First-principles data

chalcopyrite copper gallium telluride by r²SCAN => electron-phonon coupling strength calculated with r2SCAN at a hole concentration of 0.05 per atom 0.123, ω_log (r2SCAN, 0.05 holes/atom) 10.0 meV, anisotropic Tc at a doping of 0.05 holes per atom (r2SCAN) 0.0 K, r2SCAN superconducting transition temperature at a doping of 0.05 holes per atom 0.0 K